First-principles data

Within DFT-r2SCAN, melilite-type Sr$_2$ZnGe$_2$OS$_6$ is found to have an electron density of states mass of 0.30 m_e, an effective density of conduction states at 300 K of 4.2e+18 per cm³, a distance to the next conduction band of 0.37 eV, a hole mass of 2.3 m_e, a hole density of states mass of 5.3 m_e and an effective density of valence states at 300 K of 3e+20 per cm³.
Within r2SCAN+rVV10, monoclinic RbLiZnBr$_4$ in P2$_1$/m, monoclinic is found to have an electron density of states mass of 0.40 m_e, an effective density of conduction states at 300 K of 6.3e+18 per cm³, a distance to the next conduction band of 1.16 eV, a hole mass of 1.4 m_e, a hole density of states mass of 3.0 m_e and an effective density of valence states at 300 K of 1.3e+20 per cm³.
monoclinic C$_9$H$_{15}$N$_9$OZn in Cc, monoclinic was studied in r2SCAN+rVV10, where its electron density of states mass equals 14 m_e, its effective density of conduction states at 300 K equals 1.3e+21 per cm³, its distance to the next conduction band equals 0.00 eV, its hole mass equals 35 m_e, its hole density of states mass equals 12 m_e and its effective density of valence states at 300 K equals 1e+21 per cm³.
triclinic C$_{16}$H$_{12}$Cl$_2$O$_2$S in P$\bar{1}$, triclinic was studied in r2SCAN+rVV10, where its electron density of states mass equals 8.1 m_e, its effective density of conduction states at 300 K equals 5.8e+20 per cm³, its distance to the next conduction band equals 0.01 eV, its hole mass equals 21 m_e, its hole density of states mass equals 11 m_e and its effective density of valence states at 300 K equals 9.1e+20 per cm³.
K3Pm2TmSe6 in C2/m, monoclinic was studied in r2SCAN+rVV10, where its electron density of states mass equals 1.4 m_e, its effective density of conduction states at 300 K equals 4e+19 per cm³, its distance to the next conduction band equals 0.35 eV, its hole mass equals 0.72 m_e, its hole density of states mass equals 1.3 m_e and its effective density of valence states at 300 K equals 3.8e+19 per cm³.
Within DFT-r2SCAN, orthorhombic Ca$_3$CrN$_4$ in Pmn2$_1$, orthorhombic is found to have an electron density of states mass of 5.9 m_e, an effective density of conduction states at 300 K of 3.6e+20 per cm³, a distance to the next conduction band of 0.00 eV, a hole mass of 3.4 m_e, a hole density of states mass of 3.9 m_e and an effective density of valence states at 300 K of 1.9e+20 per cm³.
triclinic CsLiPb$_2$Cl$_6$ in P1, triclinic was studied in r2SCAN+rVV10, where its electron density of states mass equals 2.0 m_e, its effective density of conduction states at 300 K equals 7.3e+19 per cm³, its distance to the next conduction band equals 0.40 eV, its hole mass equals 0.65 m_e, its hole density of states mass equals 0.71 m_e and its effective density of valence states at 300 K equals 1.5e+19 per cm³.
Within DFT-r2SCAN, trigonal Rb$_2$MgNiH$_6$ in P$\bar{3}$m1, trigonal is found to have an electron density of states mass of 5.0 m_e, an effective density of conduction states at 300 K of 2.8e+20 per cm³, a distance to the next conduction band of its spin of 0.22 eV, a hole mass of 2.8 m_e, a hole density of states mass of 4.4 m_e and an effective density of valence states at 300 K of 2.3e+20 per cm³.